Calculated properties

According to r²SCAN, from the optical spectrum, V7W [R-3m] has an ω<sub>p</sub>,intra of 4.09 eV.